triclinic Ca2ZrMoO6 in P-1, triclinic
functional: r2SCAN+U
avg. Bader vol. (Ca): 12.1 Å³
avg. Bader vol. (Zr): 9.9 Å³
avg. Bader vol. (Mo): 10.4 Å³
avg. Bader vol. (O): 13.6 Å³

KPu4Cl12 in Im-3
functional: r2SCAN+U
avg. Bader vol. (K): 22.8 Å³
avg. Bader vol. (Pu): 21.6 Å³
avg. Bader vol. (Cl): 34.7 Å³

rhombohedral Ba2CePoO6 in R-3, rhombohedral
functional: DFT (r2SCAN)
avg. Bader vol. (Ba): 24.3 Å³
avg. Bader vol. (Ce): 15.4 Å³
avg. Bader vol. (Po): 15.2 Å³
avg. Bader vol. (O): 15.2 Å³

orthorhombic Ba3InAlSn2 in Imm2, orthorhombic
functional: DFT (r2SCAN)
avg. Bader vol. (Ba): 32.7 Å³
avg. Bader vol. (In): 37.2 Å³
avg. Bader vol. (Al): 23.9 Å³
avg. Bader vol. (Sn): 50.6 Å³

Y6ZnS4 in Cmcm
functional: DFT (r2SCAN)
avg. Bader vol. (Y): 17.9 Å³
avg. Bader vol. (Zn): 37.9 Å³
avg. Bader vol. (S): 26.9 Å³

triclinic LiSiTe2 in P-1, triclinic
functional: r2SCAN+rVV10
avg. Bader vol. (Li): 4.2 Å³
avg. Bader vol. (Si): 16.1 Å³
avg. Bader vol. (Te): 44.8 Å³

Fe2Ni3Rh3 in Pmmm
functional: DFT (r2SCAN)
avg. Bader vol. (Fe): 10.1 Å³
avg. Bader vol. (Ni): 11.1 Å³
avg. Bader vol. (Rh): 15.1 Å³

tetragonal BaPt2P2 in P4/nmm, tetragonal
functional: DFT (r2SCAN)
avg. Bader vol. (Ba): 24.6 Å³
avg. Bader vol. (Pt): 21.6 Å³
avg. Bader vol. (P): 17.8 Å³

tetragonal Rb2V4O9 in P4_2/m, tetragonal
functional: r2SCAN+U
avg. Bader vol. (Rb): 27.5 Å³
avg. Bader vol. (V): 8.0 Å³
avg. Bader vol. (O): 16.8 Å³

cubic Li2AgSb in F-43m, cubic
functional: DFT (r2SCAN)
avg. Bader vol. (Li): 3.9 Å³
avg. Bader vol. (Ag): 25.6 Å³
avg. Bader vol. (Sb): 38.9 Å³

orthorhombic MnThSe3 in Cmcm, orthorhombic
functional: DFT (r2SCAN)
avg. Bader vol. (Mn): 12.6 Å³
avg. Bader vol. (Th): 21.3 Å³
avg. Bader vol. (Se): 28.9 Å³

cubic NbRuZn4 in F-43m, cubic
functional: DFT (r2SCAN)
avg. Bader vol. (Nb): 14.9 Å³
avg. Bader vol. (Ru): 18.7 Å³
avg. Bader vol. (Zn): 12.3 Å³

tetragonal SrEuAg2Te2F2 in P4mm, tetragonal
functional: DFT (r2SCAN)
avg. Bader vol. (Ag): 20.6 Å³
avg. Bader vol. (Sr): 18.1 Å³
avg. Bader vol. (Eu): 19.8 Å³
avg. Bader vol. (Te): 36.3 Å³
avg. Bader vol. (F): 14.2 Å³

orthorhombic YbGa2Ge3 in Cmc2_1, orthorhombic
functional: DFT (r2SCAN)
avg. Bader vol. (Yb): 17.2 Å³
avg. Bader vol. (Ga): 19.1 Å³
avg. Bader vol. (Ge): 24.3 Å³

Ti4Co3Zn in Pmmm
functional: DFT (r2SCAN)
avg. Bader vol. (Ti): 10.3 Å³
avg. Bader vol. (Co): 17.4 Å³
avg. Bader vol. (Zn): 17.0 Å³

orthorhombic La2MnN3 in Immm, orthorhombic
functional: DFT (r2SCAN)
avg. Bader vol. (La): 18.8 Å³
avg. Bader vol. (Mn): 11.6 Å³
avg. Bader vol. (N): 14.1 Å³

monoclinic C8H12MgN2O8 in P2_1/c, monoclinic
functional: r2SCAN+rVV10
avg. Bader vol. (N): 10.5 Å³
avg. Bader vol. (H): 3.9 Å³
avg. Bader vol. (Mg): 4.6 Å³
avg. Bader vol. (C): 6.2 Å³
avg. Bader vol. (O): 15.9 Å³

Rb8H3Cl4F in R-3m
functional: r2SCAN+rVV10
avg. Bader vol. (Rb): 29.7 Å³
avg. Bader vol. (H): 21.6 Å³
avg. Bader vol. (Cl): 38.3 Å³
avg. Bader vol. (F): 20.9 Å³

orthorhombic HfNi6Ga6 in Immm, orthorhombic
functional: DFT (r2SCAN)
avg. Bader vol. (Hf): 14.0 Å³
avg. Bader vol. (Ni): 12.2 Å³
avg. Bader vol. (Ga): 13.6 Å³

BaTaSbO6 in P-31c
functional: DFT (r2SCAN)
avg. Bader vol. (Ba): 26.0 Å³
avg. Bader vol. (Ta): 9.2 Å³
avg. Bader vol. (Sb): 9.1 Å³
avg. Bader vol. (O): 16.3 Å³

cubic RhIrSi in F-43m, cubic
functional: DFT (r2SCAN)
avg. Bader vol. (Rh): 16.3 Å³
avg. Bader vol. (Ir): 20.0 Å³
avg. Bader vol. (Si): 7.4 Å³

monoclinic Sr3Cu2Ag4 in C2/m, monoclinic
functional: DFT (r2SCAN)
avg. Bader vol. (Sr): 20.3 Å³
avg. Bader vol. (Cu): 23.7 Å³
avg. Bader vol. (Ag): 29.5 Å³

ZrTiMnIr in F-43m
functional: DFT (r2SCAN)
avg. Bader vol. (Zr): 12.4 Å³
avg. Bader vol. (Ti): 9.8 Å³
avg. Bader vol. (Mn): 15.2 Å³
avg. Bader vol. (Ir): 24.6 Å³

Sc2IrPtIn4 in Amm2
functional: DFT (r2SCAN)
avg. Bader vol. (Sc): 12.3 Å³
avg. Bader vol. (Ir): 25.8 Å³
avg. Bader vol. (Pt): 26.0 Å³
avg. Bader vol. (In): 22.0 Å³